Calculated properties

According to r²SCAN, SrMg2SnSi (space group I4mm) has an arithmetic mean of the Voigt and Reuss shear moduli of 31.55 GPa, a Young's modulus (Voigt–Reuss–Hill average) of 77.72 GPa, a c11 of 97.97 GPa, a c12 of 16.71 GPa, a c13 of 27.66 GPa and a c33 of 95.27 GPa.
At the SevenNet-0 (machine-learned potential) level, Sn2Ni2CaO7 (space group #139) (remark: not the ground state) shows an arithmetic mean of the Voigt and Reuss shear moduli of 49.76 GPa, a Young's modulus (Voigt–Reuss–Hill average) of 134.6 GPa, a c11 of 252.5 GPa, a c12 of 130.3 GPa, a c13 of 93.86 GPa and a c33 of 229.8 GPa.
According to PET-OMat-S (machine-learned potential), Ni2ZrCoSi4 (space group #25) (remark: doubtful: it relaxed to a cell whose proportions differ from the given one's by over 8%) has an arithmetic mean of the Voigt and Reuss shear moduli of 52.44 GPa, a Young's modulus (Voigt–Reuss–Hill average) of 141.4 GPa, a Poisson's ratio (Voigt–Reuss–Hill average) of 0.348, a longitudinal sound velocity vl (polycrystalline) of 6.110 km/s, a polycrystalline shear wave velocity of 2.948 km/s and a θD from the mean sound velocity of 418.9 K.
According to PET-OMat-S (machine-learned potential), VNbTi4Si4 (space group #83) has an arithmetic mean of the Voigt and Reuss shear moduli of 101.0 GPa, a Young's modulus (Voigt–Reuss–Hill average) of 249.5 GPa, a Γ-point frequency of the computational cell's topmost phonon branch of 467.9 1/cm, a formation energy referenced to the P4/mbm phases of Ti2NbSi2 and Ti2VSi2 of 5.578 meV atom⁻¹, a Poisson's ratio (Voigt–Reuss–Hill average) of 0.235 and a longitudinal sound velocity vl (polycrystalline) of 7.699 km/s.
According to PET-MAD-S 1.6 (machine-learned potential), AlIn3P3As (space group #25) (same cell size and shape as Ga3AlP3As) has an arithmetic mean of the Voigt and Reuss shear moduli of 25.02 GPa, a Young's modulus (Voigt–Reuss–Hill average) of 70.96 GPa, a Poisson's ratio (Voigt–Reuss–Hill average) of 0.418, a longitudinal sound velocity vl (polycrystalline) of 5.759 km/s, a polycrystalline shear wave velocity of 2.162 km/s and a θD from the mean sound velocity of 265.1 K.
According to SevenNet-l3i5 (machine-learned potential), Cs2AuBr (space group P4/mmm) has an arithmetic mean of the Voigt and Reuss shear moduli of 5.20 GPa, a Young's modulus (Voigt–Reuss–Hill average) of 13.80 GPa, a c11 of 23.48 GPa, a c12 of 8.09 GPa, a c13 of 8.52 GPa and a c33 of 23.39 GPa.
At the PET-OMat-S (machine-learned potential) level, Ni4Fe3Hf2 (space group #12) shows an arithmetic mean of the Voigt and Reuss shear moduli of 78.79 GPa, a Young's modulus (Voigt–Reuss–Hill average) of 201.1 GPa, a Poisson's ratio (Voigt–Reuss–Hill average) of 0.276, a longitudinal sound velocity vl (polycrystalline) of 4.828 km/s, a polycrystalline shear wave velocity of 2.684 km/s and a θD from the mean sound velocity of 380.4 K.
According to PBEsol, GaAlN2 (space group C2/m) has an arithmetic mean of the Voigt and Reuss shear moduli of 102.7 GPa, a Young's modulus (Voigt–Reuss–Hill average) of 260.9 GPa, a Poisson's ratio (Voigt–Reuss–Hill average) of 0.270, a longitudinal sound velocity vl (polycrystalline) of 8.123 km/s and a polycrystalline shear wave velocity of 4.558 km/s.
According to PBEsol, In3KI4 (space group #65) has an arithmetic mean of the Voigt and Reuss shear moduli of 6.54 GPa, a Young's modulus (Voigt–Reuss–Hill average) of 17.32 GPa, a Poisson's ratio (Voigt–Reuss–Hill average) of 0.325, a longitudinal sound velocity vl (polycrystalline) of 2.351 km/s and a polycrystalline shear wave velocity of 1.197 km/s.
According to MACE-MPA-0 (machine-learned potential), NbTa2AsP2 (space group #38) has an arithmetic mean of the Voigt and Reuss shear moduli of 111.4 GPa, a Young's modulus (Voigt–Reuss–Hill average) of 282.2 GPa, a Poisson's ratio (Voigt–Reuss–Hill average) of 0.266, a longitudinal sound velocity vl (polycrystalline) of 5.865 km/s, a polycrystalline shear wave velocity of 3.310 km/s and a θD from the mean sound velocity of 434.1 K.
At the LDA level, NaGeAs (space group #160) shows an arithmetic mean of the Voigt and Reuss shear moduli of 24.20 GPa, a Young's modulus (Voigt–Reuss–Hill average) of 60.36 GPa, a c11 of 95.44 GPa, a c12 of 22.10 GPa and a c13 of 19.32 GPa.
At the MACE-MPA-0 (machine-learned potential) level, CaMg3Ge8 (space group R-3m) shows an arithmetic mean of the Voigt and Reuss shear moduli of 21.47 GPa, a Young's modulus (Voigt–Reuss–Hill average) of 56.66 GPa, a c11 of 80.96 GPa, a c12 of 30.84 GPa, a c13 of 39.97 GPa and a c33 of 89.34 GPa.
At the PET-OMat-S (machine-learned potential) level, ZnPt6Sc (space group #123) shows an arithmetic mean of the Voigt and Reuss shear moduli of 69.85 GPa, a Young's modulus (Voigt–Reuss–Hill average) of 187.6 GPa, a c11 of 257.9 GPa, a c12 of 165.2 GPa, a c13 of 172.0 GPa and a c33 of 260.0 GPa.
At the MACE-MPA-0 (machine-learned potential) level, AgCuY2Sr2Se6 (space group #38) shows an arithmetic mean of the Voigt and Reuss shear moduli of 17.64 GPa, a Young's modulus (Voigt–Reuss–Hill average) of 46.44 GPa, a Poisson's ratio (Voigt–Reuss–Hill average) of 0.316, a longitudinal sound velocity vl (polycrystalline) of 3.477 km/s, a polycrystalline shear wave velocity of 1.804 km/s and a θD from the mean sound velocity of 204.3 K.
According to SevenNet-l3i5 (machine-learned potential), LiIr4Ca2Si3 (space group #115) has an arithmetic mean of the Voigt and Reuss shear moduli of 44.01 GPa, a Young's modulus (Voigt–Reuss–Hill average) of 120.4 GPa, a c11 of 213.5 GPa, a c12 of 122.5 GPa, a c13 of 122.2 GPa and a c33 of 203.7 GPa.
According to SevenNet-l3i5 (machine-learned potential), CoPt2Mn (space group #139) (remark: not the ground state) has an arithmetic mean of the Voigt and Reuss shear moduli of 83.56 GPa, a Young's modulus (Voigt–Reuss–Hill average) of 212.3 GPa, a c11 of 214.5 GPa, a c12 of 117.2 GPa, a c13 of 114.2 GPa and a c33 of 271.9 GPa.
According to PET-OMAD-S (machine-learned potential), InAlAg2O4 (space group #12) has an arithmetic mean of the Voigt and Reuss shear moduli of 42.86 GPa, a Young's modulus (Voigt–Reuss–Hill average) of 116.4 GPa, a Γ-point frequency of the computational cell's topmost phonon branch of 642.0 1/cm, a formation energy referenced to the R-3m phases of AgAlO2 and AgInO2 of 49.53 meV atom⁻¹, a Poisson's ratio (Voigt–Reuss–Hill average) of 0.358 and a longitudinal sound velocity vl (polycrystalline) of 5.311 km/s.
According to PET-OMat-S (machine-learned potential), Au2CaP (space group #8) has an arithmetic mean of the Voigt and Reuss shear moduli of 16.88 GPa, a Young's modulus (Voigt–Reuss–Hill average) of 47.01 GPa, a Poisson's ratio (Voigt–Reuss–Hill average) of 0.393, a longitudinal sound velocity vl (polycrystalline) of 3.318 km/s, a polycrystalline shear wave velocity of 1.394 km/s and a θD from the mean sound velocity of 166.9 K.
According to PET-OMat-S (machine-learned potential), Zn4S3Te (space group #6) has an arithmetic mean of the Voigt and Reuss shear moduli of 28.09 GPa, a Young's modulus (Voigt–Reuss–Hill average) of 72.64 GPa, a Poisson's ratio (Voigt–Reuss–Hill average) of 0.293, a longitudinal sound velocity vl (polycrystalline) of 4.618 km/s, a polycrystalline shear wave velocity of 2.499 km/s and a θD from the mean sound velocity of 294.6 K.
According to SevenNet-l3i5 (machine-learned potential), Mn4WTi (space group #216) has an arithmetic mean of the Voigt and Reuss shear moduli of 48.02 GPa, a Young's modulus (Voigt–Reuss–Hill average) of 133.7 GPa, a c11 of 256.5 GPa, a c12 of 182.4 GPa, a c44 of 57.15 GPa and a Poisson's ratio (Voigt–Reuss–Hill average) of 0.392.
According to EAM (force field), TiNi5 (space group F-43m) has an arithmetic mean of the Voigt and Reuss shear moduli of 60.95 GPa, a Young's modulus (Voigt–Reuss–Hill average) of 158.8 GPa, a c11 of 203.6 GPa, a c12 of 98.92 GPa, a c44 of 67.49 GPa and a Γ-point frequency of the computational cell's topmost phonon branch of 442.2 1/cm.
According to PBEsol, BiGa2Sb (space group #115) has an arithmetic mean of the Voigt and Reuss shear moduli of 24.58 GPa, a Young's modulus (Voigt–Reuss–Hill average) of 62.65 GPa, a Γ-point frequency of the computational cell's topmost phonon branch of 203.7 1/cm, a formation energy referenced to the F-43m phases of GaSb and GaBi of 6.882 meV atom⁻¹, a Poisson's ratio (Voigt–Reuss–Hill average) of 0.275 and a longitudinal sound velocity vl (polycrystalline) of 3.491 km/s.
At the PET-OMAD-S (machine-learned potential) level, Cr2Ti3N4 (space group #12) (4 GPa) shows an arithmetic mean of the Voigt and Reuss shear moduli of 133.2 GPa, a Young's modulus (Voigt–Reuss–Hill average) of 338.1 GPa, a Poisson's ratio (Voigt–Reuss–Hill average) of 0.269, a longitudinal sound velocity vl (polycrystalline) of 8.418 km/s, a polycrystalline shear wave velocity of 4.733 km/s and a θD from the mean sound velocity of 742.5 K.
According to MACE-MPA-0 (machine-learned potential), Al2In4SbPAs4 (space group Cm) has an arithmetic mean of the Voigt and Reuss shear moduli of 24.54 GPa, a Young's modulus (Voigt–Reuss–Hill average) of 64.58 GPa, a Poisson's ratio (Voigt–Reuss–Hill average) of 0.316, an estimated Vickers hardness (empirical correlation) of 3.706 GPa, a longitudinal sound velocity vl (polycrystalline) of 4.351 km/s and a polycrystalline shear wave velocity of 2.258 km/s.
At the PET-MAD-S 1.6 (machine-learned potential) level, Al5P2Sb3 (space group #5) shows an arithmetic mean of the Voigt and Reuss shear moduli of 34.79 GPa, a Young's modulus (Voigt–Reuss–Hill average) of 87.60 GPa, a Γ-point frequency of the computational cell's topmost phonon branch of 396.3 1/cm, a Poisson's ratio (Voigt–Reuss–Hill average) of 0.259, an estimated Vickers hardness (empirical correlation) of 5.253 GPa and a longitudinal sound velocity vl (polycrystalline) of 5.406 km/s.
According to PET-OMat-S (machine-learned potential), RuFeK2S6 (space group #160) has an arithmetic mean of the Voigt and Reuss shear moduli of 10.52 GPa, a Young's modulus (Voigt–Reuss–Hill average) of 28.26 GPa, a Γ-point frequency of the computational cell's topmost phonon branch of 387.2 1/cm, a formation energy referenced to the R-3m phases of KRuS3 and KFeS3 of 0.818 meV atom⁻¹, a Poisson's ratio (Voigt–Reuss–Hill average) of 0.344 and a longitudinal sound velocity vl (polycrystalline) of 3.826 km/s.
According to HSE06, GaCoInF6 (space group #5) has an arithmetic mean of the Voigt and Reuss shear moduli of 9.55 GPa, a Young's modulus (Voigt–Reuss–Hill average) of 26.34 GPa, a Poisson's ratio (Voigt–Reuss–Hill average) of 0.379, a longitudinal sound velocity vl (polycrystalline) of 3.507 km/s, a polycrystalline shear wave velocity of 1.548 km/s and a θD from the mean sound velocity of 204.1 K.
According to PET-OMat-S (machine-learned potential), Cd6S4SeTe (space group #8) has an arithmetic mean of the Voigt and Reuss shear moduli of 15.59 GPa, a Young's modulus (Voigt–Reuss–Hill average) of 42.13 GPa, a Poisson's ratio (Voigt–Reuss–Hill average) of 0.351, a longitudinal sound velocity vl (polycrystalline) of 3.715 km/s, a polycrystalline shear wave velocity of 1.778 km/s and a θD from the mean sound velocity of 195.3 K.
According to MACE-MPA-0 (machine-learned potential), VCu3 (space group P63/mmc) (remark: not the ground state) has an arithmetic mean of the Voigt and Reuss shear moduli of 48.27 GPa, a Young's modulus (Voigt–Reuss–Hill average) of 129.0 GPa, a c11 of 193.8 GPa, a c12 of 121.0 GPa, a c13 of 75.26 GPa and a c33 of 249.4 GPa.
At the PET-MAD-S 1.6 (machine-learned potential) level, Li6SrF8 (space group #148) shows an arithmetic mean of the Voigt and Reuss shear moduli of 25.64 GPa, a Young's modulus (Voigt–Reuss–Hill average) of 67.23 GPa, a c11 of 100.7 GPa, a c12 of 45.21 GPa, a c13 of 38.58 GPa and a c33 of 88.86 GPa.
According to PET-OMat-S (machine-learned potential), CuAu-ordered GaCuS2 has an arithmetic mean of the Voigt and Reuss shear moduli of 35.67 GPa, a Young's modulus (Voigt–Reuss–Hill average) of 92.61 GPa, a c11 of 134.5 GPa, a c12 of 34.44 GPa, a c13 of 60.93 GPa and a c33 of 107.4 GPa.
At the GFN1-xTB (tight binding) level, Ga5InNP4As (space group #146) shows an arithmetic mean of the Voigt and Reuss shear moduli of 36.28 GPa, a Young's modulus (Voigt–Reuss–Hill average) of 92.88 GPa, a c11 of 120.5 GPa, a c12 of 48.73 GPa, a c13 of 36.38 GPa and a c33 of 150.3 GPa.